Simulation summary

In₃HfRh₈ intermetallic (P3m1) by BLYP => formation energy -0.20 eV per atom
PtSn(101̄0) [P6₃/mmc] on a ZrGeTe₄(010) [Cmc2₁] substrate by r²SCAN+rVV10 (remark: this method failed a lab check: work of separation) => work of separation 0.72 J/m²
Gd2O2Te (I4/mmm) by r2SCAN => bulk modulus 82 GPa
Cs₂SeBr₄ (I4/mmm) by r²SCAN+rVV10 shifted to the HSE06 gap => onset of direct absorption at 1 per μm 3.96 eV, calculated onset above band gap 1.07 eV, onset of direct absorption at 10 per μm 4.01 eV, direct absorption at 589 nm 0.00 per μm, efficiency of an ideal solar cell 0.5 μm thick by direct absorption 1.2 %
Ga8As5Sb3 (R3m), on the lattice of Al8As5Sb3 by r2SCAN => mean distance to the nearest neighbour 2.503 Å, mean distance from the Ga site to its 4 nearest neighbours 2.542 Å
alpha-bismuth tetratitanate, fluorine dopant on an oxygen site, Wyck. 8f, x/a = 0.18, y/b = 0.26, z/c = 0.72 by r²SCAN with HSE06 band edges (remark: further charges may be stable) => unpaired electrons (charge +1) 0.00, unpaired electrons (charge 0) 1
hexagonal dinickel phosphide by r2SCAN => superconducting gap 0.15 meV, gap spread 52 %, London penetration depth 63 nm, coherence length 280 nm, Sommerfeld coefficient with phonon enhancement 7.1 mJ/(K² mol of formula units), states of both spins at Fermi level 0.67 per eV per atom
Zr₃RhCu₂ intermetallic (Cmmm) by r2SCAN => colour CIELAB (L*) 79, colour CIELAB (a*) 1, colour CIELAB (b*) 18, colour CIELAB (C*) 18
titanium platinum antimonide Ti₅PtSb₃ (P6₃/mcm) by r2SCAN => resistivity times mean free path along worst axis 31.5 ×10⁻¹⁶ Ω m²
interface of CdSe with Mg₀.₈₇₅Cd₀.₁₂₅Se, pseudomorphic on Hg₀.₅₆₂₅Mg₀.₄₃₇₅Se(110) by HSE06+SOC => electron barrier from the first layer into the second 0.968 eV, hole barrier from the first layer into the second 0.626 eV, calculated first layer's gap 1.38 eV, calculated second layer's gap 2.97 eV
strontium vanadium oxide Sr₅V₃O₁₃ (P6₃/m) by RPA, on the try's structure => lead of parallel spins by the RPA -7 meV per magnetic atom
ZrNi₈ intermetallic (I4/mmm), (001)-layered antiferromagnetic order by PBEsol => calculated band gap 0.00 eV
Rb2IClF6 (P1) by r2SCAN => electron mass (along a) 1.9 m_e, electron mass (at 18° from the normal to the ac plane) 40 m_e
TiRhIrIn (F-43m) by r2SCAN => nearest neighbours (Rh–In) 2.73 Å, nearest neighbours (Ti–Ir) 2.73 Å
Ag3In(PO4)2 (C2/m), electrons by r²SCAN+SOC => Seebeck coefficient at 600 K (doping 1e+18 per cm³) -479 μV/K, Seebeck coefficient at 600 K (doping 1e+19 per cm³) -284 μV/K, Seebeck coefficient at 600 K (doping 1e+20 per cm³) -114 μV/K
scandium sesquitelluride (Sc₂Te₃) (R3̄c) by r²SCAN+rVV10 => field gradient Vzz (Sc) -0.54 ×10²¹ V/m², field gradient's asymmetry (Sc) 0.00, quadrupole coupling size (Sc) 2.89 MHz, highest NQR line (Sc) 0.618 MHz, field gradient Vzz (Te) -9.33 ×10²¹ V/m², field gradient's asymmetry (Te) 0.04